{"formula": "BaTiO3", "sg": "C2221", "case": "Ba monovacancy, on the 8c site with fractional coordinates (0.01, 0.33, 0.1)", "xc": "r²SCAN with HSE06 band edges", "0–0 transition energy for electron capture starting from charge state +3 [eV]": 2.63, "relaxation energy for electron capture in charge state +3 [eV]": 1.28, "mean energy of the phonons coupled to electron capture by a center of charge +3 [meV]": 87, "lower-bound estimate of the Huang–Rhys parameter S for electron trapping in charge state +3": 14.8, "classical energy barrier to non-radiative electron capture by the defect in charge state +3 [eV]": 0.35, "luminescence band maximum for radiative capture of an electron by the defect with charge +3 [eV]": 1.35}
{"formula": "monoclinic ZrO2", "sg": "P21/c", "case": "Fe interstitial", "xc": "HSE06", "0–0 transition energy for electron capture starting from charge state +3 [eV]": 3.18}
{"formula": "ZnO", "case": "Cu interstitial", "xc": "HSE06", "0–0 transition energy for electron capture starting from charge state +2 [eV]": 1.84, "mean energy of the phonons coupled to electron capture by a center of charge +2 [meV]": 55, "classical energy barrier to non-radiative electron capture by the defect in charge state +2 [eV]": 0.10, "emission bandwidth at 300 K for electron capture by a center of charge +2 [eV]": 0.67}
{"formula": "CaAcAgTe3", "sg": "P21/m", "case": "interstitial H", "xc": "r²SCAN+rVV10 with HSE06 band edges", "remark": "further charges may be stable", "E_ZPL (hole capture, initial charge -1) [eV]": 0.86, "E_rel (h⁺ capture at q = -1) [eV]": 0.51, "mean phonon energy of the q → q + 1 hole-capture transition with q = -1 [meV]": 31, "classical hole capture barrier (q = -1) [eV]": 0.06}
{"formula": "MgGe2O5", "sg": "P-1", "case": "N-for-O substitution, atomic position 2i: 0.41, 0.2, 0.0", "xc": "r²SCAN with HSE06 band edges", "E_ZPL (hole capture, initial charge -1) [eV]": 2.54, "E_rel (h⁺ capture at q = -1) [eV]": 1.41, "mean phonon energy of the q → q + 1 hole-capture transition with q = -1 [meV]": 47, "lower-bound Huang-Rhys factor for capture of a hole by the defect with charge -1": 30.1, "classical hole capture barrier (q = -1) [eV]": 0.23, "emission maximum assuming radiative hole capture by a center of charge -1 [eV]": 1.13}
{"formula": "Sr7Hf(BO3)6", "sg": "R-3", "case": "N-for-O substitution, Wyckoff site 18f, x = 0.04, y = 0.16, z = 0.38", "xc": "r²SCAN with HSE06 band edges", "0–0 transition energy for electron capture starting from charge state 0 [eV]": 3.79, "relaxation energy for electron capture in charge state 0 [eV]": 1.24, "mean energy of the phonons coupled to electron capture by a center of charge 0 [meV]": 76, "lower-bound estimate of the Huang–Rhys parameter S for electron trapping in charge state 0": 16.3, "classical energy barrier to non-radiative electron capture by the defect in charge state 0 [eV]": 1.31, "luminescence band maximum for radiative capture of an electron by the defect with charge 0 [eV]": 2.55}
{"formula": "SrSnV2O8", "sg": "C2/c", "case": "V vacancy", "xc": "r²SCAN with HSE06 band edges", "E_ZPL (hole capture, initial charge 0) [eV]": 2.66, "classical hole capture barrier (q = 0) [eV]": 0.04}
{"formula": "Na4HgP2", "sg": "R-3m", "case": "C-for-P substitution", "xc": "r²SCAN+rVV10 with HSE06 band edges", "0–0 transition energy for electron capture starting from charge state 0 [eV]": 0.44, "relaxation energy for electron capture in charge state 0 [eV]": 0.28, "mean energy of the phonons coupled to electron capture by a center of charge 0 [meV]": 28, "lower-bound estimate of the Huang–Rhys parameter S for electron trapping in charge state 0": 10.1, "classical energy barrier to non-radiative electron capture by the defect in charge state 0 [eV]": 0.02}
{"formula": "ordered Ga0.25Al0.75As", "sg": "P-43m", "case": "Al monovacancy", "xc": "r²SCAN with HSE06 band edges", "remark": "further charges may be stable", "0–0 transition energy for electron capture starting from charge state 0 [eV]": 1.28, "relaxation energy for electron capture in charge state 0 [eV]": 0.18, "mean energy of the phonons coupled to electron capture by a center of charge 0 [meV]": 23, "lower-bound estimate of the Huang–Rhys parameter S for electron trapping in charge state 0": 8.0, "classical energy barrier to non-radiative electron capture by the defect in charge state 0 [eV]": 1.66, "luminescence band maximum for radiative capture of an electron by the defect with charge 0 [eV]": 1.10}
{"formula": "Ba3(BO3)P", "sg": "P63/mmc", "case": "O on the P site", "xc": "r²SCAN with HSE06 band edges", "E_ZPL (hole capture, initial charge 0) [eV]": 1.34, "E_rel (h⁺ capture at q = 0) [eV]": 0.73, "mean phonon energy of the q → q + 1 hole-capture transition with q = 0 [meV]": 29, "lower-bound Huang-Rhys factor for capture of a hole by the defect with charge 0": 25.2, "emission maximum assuming radiative hole capture by a center of charge 0 [eV]": 0.61}
{"formula": "KPt2S3", "sg": "R-3m", "case": "Cl-for-S substitution", "xc": "r²SCAN with HSE06 band edges", "E_ZPL (hole capture, initial charge 0) [eV]": 1.15, "E_rel (h⁺ capture at q = 0) [eV]": 0.49, "mean phonon energy of the q → q + 1 hole-capture transition with q = 0 [meV]": 23, "lower-bound Huang-Rhys factor for capture of a hole by the defect with charge 0": 20.9, "classical hole capture barrier (q = 0) [eV]": 0.23, "emission maximum assuming radiative hole capture by a center of charge 0 [eV]": 0.66}
{"formula": "bixbyite In2O3", "case": "Cu interstitial", "xc": "DD-RSH-CAM", "E_ZPL (hole capture, initial charge +1) [eV]": 3.11, "E_rel (h⁺ capture at q = +1) [eV]": 1.28, "mean phonon energy of the q → q + 1 hole-capture transition with q = +1 [meV]": 54, "lower-bound Huang-Rhys factor for capture of a hole by the defect with charge +1": 24.0, "classical hole capture barrier (q = +1) [eV]": 0.65, "emission maximum assuming radiative hole capture by a center of charge +1 [eV]": 1.83}
{"formula": "K2Ge(IO3)6", "sg": "R-3", "case": "H interstitial", "xc": "r²SCAN with HSE06 band edges", "E_ZPL (hole capture, initial charge -1) [eV]": 2.63, "E_rel (h⁺ capture at q = -1) [eV]": 0.91, "mean phonon energy of the q → q + 1 hole-capture transition with q = -1 [meV]": 53, "lower-bound Huang-Rhys factor for capture of a hole by the defect with charge -1": 17.2, "classical hole capture barrier (q = -1) [eV]": 0.81, "emission maximum assuming radiative hole capture by a center of charge -1 [eV]": 1.72}
{"formula": "Na4MgTeO6", "sg": "C2", "case": "Ho-for-Na substitution, site multiplicity 2, Wyckoff letter b, coordinates 0, 0.16, 0.5", "xc": "r²SCAN with HSE06 band edges", "remark": "further charges may be stable", "E_ZPL (hole capture, initial charge 0) [eV]": 3.38, "E_rel (h⁺ capture at q = 0) [eV]": 1.10, "mean phonon energy of the q → q + 1 hole-capture transition with q = 0 [meV]": 60, "lower-bound Huang-Rhys factor for capture of a hole by the defect with charge 0": 18.4, "classical hole capture barrier (q = 0) [eV]": 1.17, "emission maximum assuming radiative hole capture by a center of charge 0 [eV]": 2.27}
{"formula": "CaIn2O4", "sg": "Fd-3m", "case": "Mg on In's site", "xc": "r²SCAN with HSE06 band edges", "remark": "further charges may be stable", "0–0 transition energy for electron capture starting from charge state 0 [eV]": 2.37, "relaxation energy for electron capture in charge state 0 [eV]": 1.00, "mean energy of the phonons coupled to electron capture by a center of charge 0 [meV]": 53, "lower-bound estimate of the Huang–Rhys parameter S for electron trapping in charge state 0": 18.7, "classical energy barrier to non-radiative electron capture by the defect in charge state 0 [eV]": 0.47, "luminescence band maximum for radiative capture of an electron by the defect with charge 0 [eV]": 1.37}
{"formula": "cinnabar (HgS)", "case": "Li-for-Hg substitution", "xc": "HSE06", "0–0 transition energy for electron capture starting from charge state 0 [eV]": 1.23, "mean energy of the phonons coupled to electron capture by a center of charge 0 [meV]": 21}
{"formula": "Sr2BiScO6", "sg": "P21/c", "case": "Mn-for-Sc substitution", "xc": "r²SCAN with HSE06 band edges", "remark": "further charges may be stable", "E_ZPL (hole capture, initial charge 0) [eV]": 2.36, "E_rel (h⁺ capture at q = 0) [eV]": 0.66, "mean phonon energy of the q → q + 1 hole-capture transition with q = 0 [meV]": 67, "lower-bound Huang-Rhys factor for capture of a hole by the defect with charge 0": 9.8, "emission maximum assuming radiative hole capture by a center of charge 0 [eV]": 1.70}
{"formula": "Mg2GaPN4", "sg": "Pmn21", "case": "interstitial N", "xc": "r²SCAN with HSE06 band edges", "E_ZPL (hole capture, initial charge -1) [eV]": 2.16, "E_rel (h⁺ capture at q = -1) [eV]": 0.93, "mean phonon energy of the q → q + 1 hole-capture transition with q = -1 [meV]": 84, "lower-bound Huang-Rhys factor for capture of a hole by the defect with charge -1": 11.0, "classical hole capture barrier (q = -1) [eV]": 0.41, "emission maximum assuming radiative hole capture by a center of charge -1 [eV]": 1.23}
{"formula": "Sr2Al6O11", "sg": "Pnnm", "case": "O monovacancy, Wyckoff position 8h (0.15, 0.95, 0.16)", "xc": "HSE06", "remark": "further charges may be stable", "E_ZPL (hole capture, initial charge +1) [eV]": 3.24, "E_rel (h⁺ capture at q = +1) [eV]": 2.00, "mean phonon energy of the q → q + 1 hole-capture transition with q = +1 [meV]": 62, "classical hole capture barrier (q = +1) [eV]": 0.19, "emission maximum assuming radiative hole capture by a center of charge +1 [eV]": 1.24, "photoluminescence linewidth at 300 K for recombination of a valence-band hole with the defect in charge state +1 [eV]": 0.91}